Computed values

Q: What does r2SCAN give for trigonal Mg₃Pb₃S₂Se₄ [P3̄m1, no. 164]?
A: The theoretical density is 6.207 g/cm³, the avg. NN distance rNN is 2.848 Å, the lattice parameter along the a axis is 4.048 Å, the cell length c is 20.26 Å and the average nearest-neighbor distance at the 6-coordinate Mg site is 2.788 Å.

Task: estimate the r2SCAN+rVV10 result for glassy Al₂₁.₈Ta₁₀.₉Zr₂.₅O₆₄.₉ (remark: a learned potential made the glass).
Answer: density (d) 5.381 g/cm³, elastic modulus 129.299 GPa, average coordination number of the cations 5.115, average bond length d_avg 1.900 Å and energy of formation from the elements -3.173 eV per atom

Task: estimate the r2SCAN result for cubic Ca₄Te₃O [Pm3̄m, no. 221].
Answer: theoretical density 4.002 g/cm³, avg. NN distance rNN 3.072 Å, lattice parameter along the a axis 6.144 Å, avg. distance from O to its 6 NNs 3.072 Å and avg. distance from Te to its 6 NNs 3.072 Å

Q: What does r2SCAN give for orthorhombic LaCmAu₂ [Pmn2₁, no. 31]?
A: The theoretical density is 12.29 g/cm³, the energy above the lowest-energy combination of other phases is 8 meV per atom, the atomisation energy per atom is 4.49 eV per atom and the total DOS at the Fermi energy is 0.63 per eV per atom.

Task: estimate the r2SCAN result for AlW(PO4)3 [R-3].
Answer: theoretical density 3.74 g/cm³, energy above the lowest-energy combination of other phases -1 meV per atom and atomisation energy per atom 5.79 eV per atom

Task: estimate the r2SCAN+rVV10 result for glassy Al–Mg–O–N (32.5 at.% Al, 10.8 at.% Mg, 51 at.% O and 5.7 at.% N) (remark: a learned potential made the glass).
Answer: mass per unit volume 3.07 g/cm³

Q: What does r2SCAN+rVV10 give for glassy Sn₂₃.₁Ga₉.₇Mg₃.₂O₆₄ (remark: a learned potential made the glass)?
A: The density (d) is 6.057 g/cm³, the elastic modulus is 126.775 GPa, the average coordination number of the cations is 5.479, the average bond length d_avg is 2.025 Å and the energy of formation from the elements is -1.883 eV per atom.

Task: estimate the r2SCAN result for melt-quenched amorphous NiW (remark: a learned potential made the glass).
Answer: mass per unit volume 15.1 g/cm³

Task: estimate the a learned potential result for glassy Si₂₁.₅La₁₀.₄Ta₂.₈O₆₅.₄.
Answer: mass per unit volume 3.992 g/cm³, number of atoms per unit volume 66.972 atoms/nm³ and average coordination number of the cations 5.012

Task: estimate the r2SCAN+rVV10 result for orthorhombic Hg₂MgSe₂S [Cmc2₁, no. 36].
Answer: theoretical density 6.38 g/cm³, energy above the lowest-energy combination of other phases 85 meV per atom and atomisation energy per atom 2.61 eV per atom

Task: estimate the r2SCAN result for cubic Sc₄CO₃ [Pm3̄m, no. 221].
Answer: theoretical density 4.37 g/cm³, energy above the lowest-energy combination of other phases 28 meV per atom, atomisation energy per atom 6.72 eV per atom and total DOS at the Fermi energy 0.29 per eV per atom

Q: What does r2SCAN give for hexagonal Mo₃InSe₃ [P6₃/m, no. 176]?
A: The theoretical density is 6.67 g/cm³, the energy above the lowest-energy combination of other phases is -4 meV per atom and the atomisation energy per atom is 4.36 eV per atom.

Task: estimate the r2SCAN result for Nb4CAs3 [P63/mmc].
Answer: theoretical density 7.91 g/cm³, energy above the lowest-energy combination of other phases 1 meV per atom, atomisation energy per atom 6.03 eV per atom and total DOS at the Fermi energy 0.23 per eV per atom

Task: estimate the r2SCAN result for orthorhombic PtNiTa [Amm2, no. 38] (m/n superlattice, m = 1, n = 1).
Answer: theoretical density 16.29 g/cm³, avg. NN distance rNN 2.620 Å, lattice parameter along the a axis 4.554 Å, unit cell dimension b 8.251 Å, cell length c 4.716 Å and avg. distance from Pt to its 12 NNs 2.774 Å

Task: estimate the r2SCAN+rVV10 result for cubic In₅AgSe₈ [F4̄3m, no. 216].
Answer: theoretical density 5.96 g/cm³, energy above the lowest-energy combination of other phases -4 meV per atom and atomisation energy per atom 3.35 eV per atom

Q: What does r2SCAN give for orthorhombic Au₃Ba₂Si [Pmm2, no. 25]?
A: The theoretical density is 8.874 g/cm³, the avg. NN distance rNN is 2.842 Å, the lattice parameter along the a axis is 4.549 Å, the unit cell dimension b is 4.592 Å, the cell length c is 8.006 Å and the average nearest-neighbor distance at the 12-coordinate Ba site is 3.506 Å.